Calculated properties

r2SCAN meta-GGA gives NiIrTeO6 (P-31c) a ΘCW of 23 K.
r2SCAN meta-GGA gives Cu6CeO8Br (Fm-3m) a ΘCW of -114 K.
r²SCAN+U+rVV10 predicts that CoRbCsBr4 (P21/m) has a ΘCW of -8.2 K.
r²SCAN+U predicts that K2Co(H2P2O7)2·2H2O (P-1) has a ΘCW of -0.39 K.
r²SCAN+U+rVV10 gives IrNiTlCl6 (P312) a ΘCW of -2.1 K.
r²SCAN+rVV10 predicts that GdHBr2 (P63/mmc) has a ΘCW of -18 K.
r²SCAN+rVV10 predicts that OsAgNa2Cl8 (P2/m) has a ΘCW of -170 K.
r²SCAN+U gives CoBiF6 (P-1) a ΘCW of -45 K.
r2SCAN meta-GGA predicts that CrGeOS (Cm) has a ΘCW of -296 K.
r²SCAN+U gives NbFeEuCaO6 (F-43m) a ΘCW of -101 K.
r2SCAN meta-GGA predicts that CoLaCa2Sr (P4/mmm) has a ΘCW of 182 K.
r2SCAN meta-GGA predicts that Ca2LaRuO6 (P-1) has a ΘCW of -87 K.